V6Si5 in Ibam was studied in r2SCAN, where its mean E_vac for a set of vacancies equals 1.81 eV.